Computed values

Crystal, Symmetry, System, Method, Remark, Result
dipotassium ditelluride, Pbam, -2.4% (001) biaxial strain, r2SCAN meta-GGA, -, longest distance from Te to its first shell of neighbours 2.856 Å; strain normal to the (001) plane 1.122 %
AgScV2O7, C2, -, r2SCAN meta-GGA, signs depend on the cell's orientation, piezoelectric strain coefficient (d34) 4.0 pC/N; piezoelectric strain coefficient (d36) -5.9 pC/N
Al4PAs2Sb, I-42m, -, DFT (PBEsol), -, hole mass (harmonic mean over directions) 0.269 m_e; shear modulus (Hill average) 37.60 GPa; Young's modulus (Hill average) 95.69 GPa; elastic constant C11 104.5 GPa; elastic constant C12 52.76 GPa
KAlTe2, I-42d, -, r2SCAN meta-GGA, -, formation energy -0.93 eV/atom
SrSn(PO4)2, C2/c, O_i, HSE06 hybrid DFT, -, transition level above valence band (+2/+1) 0.21 eV; transition level below conduction band (+2/+1) 5.61 eV; transition level above valence band (+1/0) 1.63 eV; transition level below conduction band (+1/0) 4.20 eV; transition level above valence band (0/-1) 3.54 eV; transition level below conduction band (0/-1) 2.29 eV
RhCu2, P-3m1, -, r2SCAN meta-GGA, -, mean Bader basin volume (Rh) 14.5 Å³; mean Bader basin volume (Cu) 11.4 Å³
TlV2Cl8, C2/m, -, r2SCAN+U+rVV10, -, field gradient Vzz (Tl) -8.79 ×10²¹ V/m²; field gradient's asymmetry (Tl) 0.43; field gradient Vzz (V) 2.52 ×10²¹ V/m²; field gradient's asymmetry (V) 0.06; quadrupole coupling size (V) 3.17 MHz; highest NQR line (V) 0.680 MHz
CaAsS3, P21/c, -, r2SCAN meta-GGA, -, distance to the next valence band 0.00 eV